Formula; Symmetry; Functional; Result
Mo2Pt3Au3; No. 99; EAM (force field); "cell volume V 131.3 Å³; number of formula units Z 1"
Cu4In3Bi; No. 12; PET-MAD-S 1.6 (machine-learned potential); "conventional cell volume 614.1 Å³; number of formula units Z 4"
Eu3SeF4; No. 166; GGA-PBE; "unit-cell volume (hexagonal axes, Z = 3) 475.7 Å³; volume per atom 19.82 Å³"
TiHfWC3; No. 44; PET-OMAD-S (machine-learned potential); cell volume V (Z = 2) 128.5 Å³
RuCoSi2; P21; GGA-PBEsol; cell volume V (8 atoms) 94.98 Å³
NiWO4; P2/c; HSEsol; "cell volume V (Z = 2) 124.4 Å³; volume per atom 10.37 Å³"
Ca3Ag2Al; No. 65; r²SCAN; "unit cell volume (Z = 2) 303.2 Å³; volume per atom 25.27 Å³"
Li4CaSn4Te7; No. 11; r²SCAN+rVV10; "volume of the conventional unit cell (Z = 2) 917.1 Å³; volume per atom 28.66 Å³"
Cu7Ag; No. 225; PET-OMAD-S (machine-learned potential); "unit cell volume 386.1 Å³; number of atoms in the cell 32"
AuCuZn2; No. 59; vdW-DF3-opt1; "conventional cell volume 111.6 Å³; number of formula units Z 2"
Cs2ZnBr4; Pnma; r²SCAN; volume of the unit cell (28 atoms) 1080 Å³
Sr2CuGaO3S; No. 129; r²SCAN; "volume of the conventional unit cell (16 atoms) 234.4 Å³; volume per atom 14.65 Å³"
hcp Sc; -; SevenNet-l3i5 (machine-learned potential); "unit cell volume 49.43 Å³; number of atoms in the cell 2"
ZnMg3S3Se; No. 160; PET-OMat-S (machine-learned potential); "unit-cell volume (hexagonal axes) 558.3 Å³; number of atoms in the cell 24"
LiAsSe2; No. 123; GGA-PBEsol; "unit cell volume 76.77 Å³; number of formula units Z 1"
CuSi2P3; No. 44; HSE; "cell volume (12 atoms) 215.4 Å³; volume per atom 17.95 Å³"
ScNi6C2S2; No. 6; PET-OMat-S (machine-learned potential); "unit cell volume (Z = 1) 147.8 Å³; volume per atom 13.44 Å³"
NaZnBi; P4/nmm; r²SCAN; unit-cell volume (6 atoms) 154.3 Å³
LaFe2PN; No. 63; r²SCAN; "unit-cell volume 267.7 Å³; number of atoms in the cell 20"
BaAs2N4; No. 97; HSE; "cell volume V 239.5 Å³; number of atoms in the cell 14"
Fe5Sn3; No. 63; GGA-PBE; "cell volume V (Z = 4) 496.0 Å³; volume per atom 15.50 Å³"
Ta3WO8; No. 65; GGA-PBEsol; "cell volume V 276.4 Å³; number of atoms in the cell 24"
TaRhP2; No. 194; r²SCAN; "unit-cell volume 120.6 Å³; number of atoms in the cell 8; volume per atom 15.08 Å³"
Y6RhTe2; No. 62; r²SCAN+rVV10; "unit cell volume 1001 Å³; number of atoms in the cell 36"